DFT results

Ba2ThSe4 (Pbam), temperature: 300, mass of: Se, mass: 127.6 by Boltzmann equation in r2SCAN+rVV10, with Se's mass set to 127.6 => relative coherence contribution to the lattice thermal conductivity at 300 K (BTE, r2SCAN, one element's mass changed) 5.42 %, four-phonon scattering fraction for heat-carrying modes at 300 K from the Boltzmann transport equation with r2SCAN and an altered atomic mass for one element 9.0 %, mean free path above which phonons carry half of the heat at 300 K (Boltzmann transport equation, r²SCAN, altered mass for one element) 18.2 nm, lattice thermal conductivity along the a axis at 300 K from the Boltzmann transport equation in r2SCAN with the atomic mass of one element changed 1.97 W/m·K, κ_l,b (300 K, BTE, r2SCAN, mass substitution on one element) 1.50 W/m·K, lattice thermal conductivity along the c axis at 300 K (BTE, r2SCAN, one element's mass modified) 3.29 W/m·K